Calculated properties

With r2SCAN+rVV10, we obtain for Br6 Cs2 Na1 Zr1 (Fm-3m) a number of electrons in occupied 5p states per Cs atom of 6.0, an occupied Cs 5p band centre relative to the VBM of -9.69 eV, a number of electrons in occupied 4d states per Zr atom of 2.7, a number of electrons in occupied 4p states per Br atom of 5.6 and an occupied Br 4p band centre relative to the VBM of -4.41 eV.
With r2SCAN+rVV10, we obtain for Ag1 F12 V2 (P-1) a number of electrons in occupied 4d states per Ag atom of 9.2, an occupied Ag 4d band centre relative to the VBM of -1.97 eV, a number of electrons in occupied 3d states per V atom of 2.6, an occupied V 3d band centre relative to the VBM of -4.76 eV, a number of electrons in occupied 2p states per F atom of 5.4 and an occupied F 2p band centre relative to the VBM of -3.14 eV.
With r2SCAN+rVV10, we obtain for Ca1 Cu1 Sb1 Te3 (P2₁/m) a number of electrons in occupied 3d states per Cu atom of 9.8, an occupied Cu 3d band centre relative to the VBM of -2.43 eV, a number of electrons in occupied 5s states per Sb atom of 1.9, an occupied Sb 5s band centre relative to the VBM of -9.09 eV, a number of electrons in occupied 5p states per Sb atom of 2.6 and a number of electrons in occupied 5s states per Te atom of 1.8.
Calculations on O8 Si2 V3 (Pc) with r2SCAN+U yield a number of electrons in occupied 3d states per V atom of 3.2, an occupied V 3d band centre relative to the VBM of -2.42 eV, a number of electrons in occupied 3p states per Si atom of 0.9, an occupied Si 3p band centre relative to the VBM of -6.90 eV, a number of electrons in occupied 2p states per O atom of 5.1 and an occupied O 2p band centre relative to the VBM of -5.31 eV.
Calculations on In1 Pt5 Te1 (P4/mmm) with r2SCAN meta-GGA yield a number of electrons in occupied 5d states per Pt atom of 9.0, a normalized first moment of the occupied Pt 5d projected density of states about EF of -3.45 eV, a number of electrons in occupied 5s states per In atom of 1.1, a normalized first moment of the occupied In 5s projected density of states about EF of -7.26 eV, a number of electrons in occupied 5p states per In atom of 2.2 and a normalized first moment of the occupied In 5p projected density of states about EF of -4.94 eV.
Calculations on Ca1 Fe2 O24 P6 Ti2 (R3) with r2SCAN+U yield a number of electrons in occupied 2p states per O atom of 5.0 and an occupied O 2p band centre relative to the VBM of -2.84 eV.
With r2SCAN+rVV10, we obtain for Br6 In4 Sn1 (P4/mnc) a number of electrons in occupied 5s states per In atom of 1.9, an occupied In 5s band centre relative to the VBM of -2.85 eV, a number of electrons in occupied 5p states per In atom of 0.9, a number of electrons in occupied 5s states per Sn atom of 1.9, an occupied Sn 5s band centre relative to the VBM of -5.05 eV and a number of electrons in occupied 5p states per Sn atom of 1.5.
With r2SCAN+rVV10, we obtain for Rb2HgI4 (P21/m) a number of electrons in occupied 4p states per Rb atom of 6.0, an occupied Rb 4p band centre relative to the VBM of -10.11 eV, a number of electrons in occupied 5d states per Hg atom of 10, an occupied Hg 5d band centre relative to the VBM of -6.11 eV, a number of electrons in occupied 5p states per I atom of 5.6 and an occupied I 5p band centre relative to the VBM of -1.22 eV.
Calculations on Nb4Ir5Ga (Pmmm) with r2SCAN meta-GGA yield a number of electrons in occupied 4d states per Nb atom of 4.2, a normalized first moment of the occupied Nb 4d projected density of states about EF of -2.87 eV, a number of electrons in occupied 5d states per Ir atom of 7.9, a normalized first moment of the occupied Ir 5d projected density of states about EF of -3.25 eV, a number of electrons in occupied 4s states per Ga atom of 1.1 and a normalized first moment of the occupied Ga 4s projected density of states about EF of -7.65 eV.
With r2SCAN+rVV10, we obtain for C24H20I2N4O10 (P-1) a number of electrons in occupied 2p states per N atom of 3.0, an occupied N 2p band centre relative to the VBM of -7.07 eV, a number of electrons in occupied 5p states per I atom of 4.9 and an occupied I 5p band centre relative to the VBM of -1.63 eV.
With r2SCAN meta-GGA, we obtain for Au2 Ge4 Sr3 (C2/m) a number of electrons in occupied 5d states per Au atom of 9.7, a normalized first moment of the occupied Au 5d projected density of states about EF of -5.05 eV, a number of electrons in occupied 4s states per Ge atom of 1.6, a normalized first moment of the occupied Ge 4s projected density of states about EF of -8.58 eV, a number of electrons in occupied 4p states per Ge atom of 3.4 and a normalized first moment of the occupied Ge 4p projected density of states about EF of -2.64 eV.
With r2SCAN meta-GGA, we obtain for Fe1 Mo5 V6 (Immm) a number of electrons in occupied 3d states per V atom of 3.9, a normalized first moment of the occupied V 3d projected density of states about EF of -1.76 eV, a number of electrons in occupied 4d states per Mo atom of 5.4, a normalized first moment of the occupied Mo 4d projected density of states about EF of -2.27 eV, a number of electrons in occupied 3d states per Fe atom of 6.7 and a normalized first moment of the occupied Fe 3d projected density of states about EF of -2.40 eV.
Calculations on Ba8 N1 S3 Se3 (R-3m) with r2SCAN+rVV10 yield a number of electrons in occupied 5p states per Ba atom of 6.0, a normalized first moment of the occupied Ba 5p projected density of states about EF of -14.16 eV, a number of electrons in occupied 2p states per N atom of 4.7, a normalized first moment of the occupied N 2p projected density of states about EF of -1.67 eV, a number of electrons in occupied 4p states per Se atom of 5.3 and a normalized first moment of the occupied Se 4p projected density of states about EF of -3.21 eV.
Calculations on Ag2 La3 Si4 (C2/m) with r2SCAN meta-GGA yield a number of electrons in occupied 3p states per Si atom of 3.0 and a normalized first moment of the occupied Si 3p projected density of states about EF of -2.67 eV.
With r2SCAN+rVV10, we obtain for C28H18N6 (P-1) a number of electrons in occupied 2p states per C atom of 2.7, an occupied C 2p band centre relative to the VBM of -5.56 eV, a number of electrons in occupied 1s states per H atom of 0.6, an occupied H 1s band centre relative to the VBM of -6.24 eV, a number of electrons in occupied 2p states per N atom of 3.6 and an occupied N 2p band centre relative to the VBM of -4.87 eV.
Calculations on C4 Cl2 O4 Os1 (C2/c) with r2SCAN+rVV10 yield a number of electrons in occupied 3p states per Cl atom of 5.5 and an occupied Cl 3p band centre relative to the VBM of -1.07 eV.